Calculated properties

Y$_{4}$MnN$_{5}$ [C2/m, #12] was studied in r2SCAN meta-GGA, where its maximum local magnetic moment equals 2.65 μB, its volume magnetization μ$_{0M}$ equals 0.00 T and its energy of the lowest non-ferromagnetic order relative to the ferromagnetic state equals -165 meV per magnetic atom.